Computed values

DD-RSH-CAM predicts that a fluorine-on-oxygen substitution in R-Nb₂O₅ (space group C2/m) (Wyckoff 4i, at 0.15 0 0.51 in direct coordinates) (remark: further charges may be stable) has a transition level above valence band (+1/0) of 4.34 eV and a transition level below conduction band (+1/0) of 0.69 eV.

r2SCAN+rVV10 with HSE06 band edges predicts that Cd vacancy in Cd4Te3S (space group Pmm2) (site 1b at 0 0.5 0.06) has a transition level above valence band (-1/-2) of 0.64 eV and a transition level below conduction band (-1/-2) of 0.71 eV.

DFT-HSE06 predicts that a pair made of a beryllium-on-gallium substitution and an indium vacancy in CuAu-type In₀.₅Ga₀.₅As (chemically ordered alloy) (remark: Be_Ga–v_In(0) can rearrange into a lower defect; the host may rearrange around Be_Ga–v_In(0); Be_Ga–v_In can rearrange into a lower defect) has a transition level above valence band (0/-2) of 0.59 eV and a transition level below conduction band (0/-2) of 0.03 eV.

DFT-HSE06 gives a nitrogen-on-oxygen substitution in WO₃ (space group P2₁/c) (4e site (0.04, 0.54, 0.28)) a transition level above valence band (+3/+2) of 1.72 eV and a transition level below conduction band (+3/+2) of 1.35 eV.

DFT-HSE06 gives an oxygen vacancy in Sr₄RhTaO₈ (space group Cmmm) (Wyckoff 4i, at 0 0.16 0 in direct coordinates) (remark: further charges may be stable) a transition level above valence band (+2/+1) of 0.75 eV, a transition level below conduction band (+2/+1) of 2.75 eV, a transition level above valence band (+1/0) of 1.51 eV and a transition level below conduction band (+1/0) of 1.99 eV.

DFT-HSE06 predicts that interstitial nitrogen in Be₂PN₃ (space group Cmc2₁) has a transition level above valence band (+2/+1) of 1.58 eV, a transition level below conduction band (+2/+1) of 4.74 eV, a transition level above valence band (+1/0) of 1.80 eV, a transition level below conduction band (+1/0) of 4.53 eV, a transition level above valence band (0/-1) of 2.44 eV and a transition level below conduction band (0/-1) of 3.89 eV.

r2SCAN+rVV10 with HSE06 band edges gives interstitial germanium in chalcopyrite CdGeAs₂ (remark: further charges may be stable) a transition level above valence band (+2/+1) of 0.51 eV, a transition level below conduction band (+2/+1) of 0.01 eV, a transition level above valence band (+1/0) of 0.52 eV and a transition level below conduction band (+1/0) of 0.00 eV.

r2SCAN with HSE06 band edges predicts that interstitial bismuth in tetragonal scheelite BiVO₄ (space group I4₁/a) has a transition level above valence band (+3/+2) of 2.56 eV and a transition level below conduction band (+3/+2) of 0.72 eV.

DD-RSH-CAM gives a selenium vacancy in olivine-type Mg₂SiSe₄ (8d: 0.17, 0.52, 0.25) (remark: further charges may be stable) a transition level above valence band (+2/+1) of 1.34 eV, a transition level below conduction band (+2/+1) of 2.23 eV, a transition level above valence band (+1/0) of 1.59 eV and a transition level below conduction band (+1/0) of 1.98 eV.

DD-RSH-CAM predicts that a magnesium-on-lutetium substitution in X1-Lu₂SiO₅ (4e site (0.03, 0.12, 0.23)) (remark: further charges may be stable) has a transition level above valence band (+1/0) of 1.52 eV, a transition level below conduction band (+1/0) of 6.48 eV, a transition level above valence band (0/-1) of 1.79 eV and a transition level below conduction band (0/-1) of 6.21 eV.

DFT-HSE06 gives a lithium-on-calcium substitution in garnet-type Ca₃In₂Si₃O₁₂ (remark: further charges may be stable) a transition level above valence band (0/-1) of 1.04 eV and a transition level below conduction band (0/-1) of 4.63 eV.

DFT-HSE06 predicts that a tungsten antisite on the strontium site in Sr₃WO₆ (space group P2₁/c) has a transition level above valence band (+5/+4) of 1.21 eV, a transition level below conduction band (+5/+4) of 3.32 eV, a transition level above valence band (+4/+3) of 3.65 eV, a transition level below conduction band (+4/+3) of 0.88 eV, a transition level above valence band (+3/+2) of 4.02 eV and a transition level below conduction band (+3/+2) of 0.51 eV.